Computed values

La12Co5Ge [Immm]
functional: DFT-r2SCAN
maximum spin moment within an atomic sphere: 1.55 μB

monoclinic NiCaBaF7 [P21/c]
functional: r2SCAN+U
maximum spin moment within an atomic sphere: 2.19 μB
min E(other magnetic orders) − min E(altermagnetic orders): -0.7 meV per magnetic atom

monoclinic Co2TlO4 [P2/m]
functional: r2SCAN+U
maximum spin moment within an atomic sphere: 1.01 μB

triclinic CoLa6Cl10 [P-1]
functional: r2SCAN+rVV10
maximum spin moment within an atomic sphere: 0.49 μB